{"formula": "TeO1.875S0.125", "sg": "P41212", "case": "random alloy", "xc": "r2SCAN meta-GGA", "mixing energy [meV/atom]": 29.1, "interaction parameter [eV per shared site]": 0.745, "density [g/cm³]": 5.60, "volume above Vegard's law [%]": 1.8}
{"formula": "(CoₓNi₁₋ₓ)₂MnGa (x = 0.75)", "sg": "Fm3̄m", "case": "configurationally random alloy", "xc": "r2SCAN meta-GGA", "mixing energy [meV/atom]": -35.9, "interaction parameter [eV per shared site]": -0.382, "net spin moment [μB/atom]": 1.18, "density [g/cm³]": 8.66, "volume above Vegard's law [%]": 0.4}
{"formula": "W(Te₁₋ₓSeₓ)₂ (x = 0.8835)", "sg": "P6₃/mmc", "case": "configurationally random alloy", "xc": "r²SCAN+rVV10", "mixing energy [meV/atom]": 8.3, "interaction parameter [eV per shared site]": 0.121, "density [g/cm³]": 9.15, "volume above Vegard's law [%]": 0.7}
{"formula": "ZrₓW₁₋ₓS₂ (x = 0.952)", "sg": "P3̄m1", "case": "configurationally random alloy", "xc": "r²SCAN+rVV10", "mixing energy [meV/atom]": 14.9, "interaction parameter [eV per shared site]": 0.984, "net spin moment [μB/atom]": 0.03, "density [g/cm³]": 3.91, "volume above Vegard's law [%]": 0.1}
{"formula": "Ag₁.₅Cu₁.₅PS₄", "sg": "Pmn2₁", "case": "configurationally random alloy", "xc": "r2SCAN meta-GGA", "mixing energy [meV/atom]": 20.8, "interaction parameter [eV per shared site]": 0.222, "density [g/cm³]": 4.50, "volume above Vegard's law [%]": -0.2}
{"formula": "FeₓMn₁₋ₓAl₆ (x = 0.5)", "sg": "Cmcm", "case": "configurationally random alloy", "xc": "r2SCAN meta-GGA", "mixing energy [meV/atom]": -2.2, "interaction parameter [eV per shared site]": -0.060, "net spin moment [μB/atom]": 0.00, "density [g/cm³]": 3.46, "volume above Vegard's law [%]": -0.3}
{"formula": "CoₓSc₁₋ₓPt₃ (x = 0.5)", "sg": "Pm3̄m", "case": "configurationally random alloy", "xc": "r2SCAN meta-GGA", "mixing energy [meV/atom]": 22.7, "interaction parameter [eV per shared site]": 0.364, "net spin moment [μB/atom]": 0.39, "density [g/cm³]": 17.45, "volume above Vegard's law [%]": 0.3}
{"formula": "Cu₁₋ₓPtₓ (x = 0.508)", "sg": "Fm3̄m", "case": "configurationally random alloy", "xc": "r2SCAN meta-GGA", "mixing energy [meV/atom]": -122.9, "interaction parameter [eV per shared site]": -0.492, "density [g/cm³]": 15.91, "volume above Vegard's law [%]": 2.3}